Calculated properties

| Formula | Space group | Case | Theory | Result |
|---|---|---|---|---|
| C12H12CoN10O2 | #14 | - | r2SCAN+rVV10 | mean Bader basin volume (Co) 9.3 Å³; mean Bader basin volume (C) 9.8 Å³; mean Bader basin volume (O) 17.5 Å³; mean Bader basin volume (N) 12.7 Å³; mean Bader basin volume (H) 4.9 Å³ |
| Nb2VSe2S4 | #156 | - | r2SCAN+rVV10 | band centre from the Fermi level (filled shells, S 3p) -3.17 eV |
| La2Pd4Zn3Sn | #115 | - | r²SCAN | nearest neighbours (Pd–Zn) 2.48 Å; nearest neighbours (Pd–Sn) 2.63 Å; nearest neighbours (La–Pd) 3.28 Å |
| Sr16Ru15O48 | #2 | - | r²SCAN | electrons per atom (filled shells, Ru 4d) 5.8; band centre from the Fermi level (filled shells, Ru 4d) -4.29 eV; electrons per atom (filled shells, O 2p) 5.0; band centre from the Fermi level (filled shells, O 2p) -4.13 eV |
| Li6ZnGeSi2Te2Se8 | #5 | - | HSE | calculated least direct gap 2.86 eV; calculated band gap with spin-orbit coupling 2.61 eV |
| Pd2Pt3Cu | #164 | - | r²SCAN | shear modulus 61.9 GPa; Young's modulus 169 GPa; Poisson ratio 0.37; density 16.3 g/cm³; hydrostatic bulk modulus 216 GPa |
| (10-10) BaCa2Sb2 surface | #164 | terminated by half a plane of Ba over CaSb, from the bulk band edges | r2SCAN+rVV10 | surface electron affinity 1.7 eV |
| (1 1 0) UPt4Au surface | #216 | terminated by half a plane of Pt over UPt2Au | r²SCAN | surface energy 1.7 J/m² |